First-principles data

tetragonal TiNb5Sb2 in P-4m2 by DFT-r2SCAN -> energy above hull 12 meV/atom, cohesive energy 5.61 eV/atom, states at Fermi level 0.97 per eV per atom, unenhanced Sommerfeld coefficient 18.24 mJ/(mol K²), density 8.59 g/cm³, formation energy with spin-orbit coupling -0.364 eV/atom
cubic Cr4Al13Si4 in F-43m by DFT-r2SCAN -> energy above hull 29 meV/atom, cohesive energy 3.90 eV/atom, states at Fermi level 0.18 per eV per atom, unenhanced Sommerfeld coefficient 9.0 mJ/(mol K²), density 3.50 g/cm³ [expt.: density = 3.405 g/cm³ (α-(AlCrSi), cubic)]
Nd8Al3N6 in P-3m1 by r2SCAN, harmonic, at constant volume -> harmonic heat capacity at 298 K by r2SCAN 377 J/(mol K)
PtNi4 in I4/m, +2.4% biaxial strain in the (001) plane, other dimensions held by PBEsol+DMFT -> electronic heat capacity coefficient γ 78.45 mJ/(mol K²)